Rb4LiAgO4 (space group C2/m, No. 12) was studied in r²SCAN, where its magnetic moment equals 0.00 μB per formula unit.